First-principles data

KMgSb (space group P4/nmm), element: K by r²SCAN, harmonic => edge wavenumber ratio ν_high/ν_low for the first gap in the r2SCAN lattice vibration spectrum (1 in the absence of a gap) 1.29, zero-point vibrational energy (ZPVE) from the r2SCAN meta-GGA 25.3 meV/atom, lattice vibrational entropy (r2SCAN, T = 298 K) 116.7 J/(mol K), CV(298 K) from r2SCAN harmonic phonons 71.7 J/(mol K), centroid of the K-projected phonon DOS calculated with r2SCAN 102 cm-1, RMS displacement of K along one axis at 298 K (r2SCAN) 0.149 Å
cubic BaCl2 (space group Fm-3m) by DFT (PBEsol) => lowest ω_opt(Γ) (< 0 if imaginary) 130.6 cm-1, direction-averaged CLTE at 300 K 21.91 ppm/K, Grüneisen constant γ at 300 K 1.748, heat capacity Cp at 300 K 74.97 J/(mol K), entropy S at T = 298.15 K 122.40 J/(mol K) [observed: BaCl2 (Pnma): heat capacity = 75.14 J/(mol K), standard entropy = 126 J/(mol K) (298.15 K)]
PbSnSe2 (space group R-3m) by DFT (PBEsol) => lowest ω_opt(Γ) (< 0 if imaginary) 44.07 cm-1, direction-averaged CLTE at 300 K 19.16 ppm/K, Grüneisen constant γ at 300 K 2.115, heat capacity Cp at 300 K 101.72 J/(mol K), entropy S at T = 298.15 K 194.56 J/(mol K)
BaFe2As2 (space group I4/mmm), double counting: fixed, kelvin: 600 by PBEsol+DMFT at 600 K with a fixed double counting, paramagnetic => PM-state E_gap (DMFT) 0.0 eV, m*/m_band (DMFT) 3.1, Sommerfeld constant per formula unit calculated within DMFT 33.3 mJ/(mol K²), maximum persistent local moment μ_loc (one Cartesian component, paramagnetic DMFT) 1.5 μ_B, largest unscreened (instantaneous) local moment along one axis within DMFT 2.28 μ_B [observed: BaFe2As2 (I4/mmm): Sommerfeld coefficient = 5.1 mJ/(mol K²); BaFe2As2 (phase not stated): band gap = 0 eV (a metal, no gap)]